Pd3Pt2 (I4/mmm) by r2SCAN meta-GGA → log moment slope with log volume 3.38, hydrostatic bulk modulus 212 GPa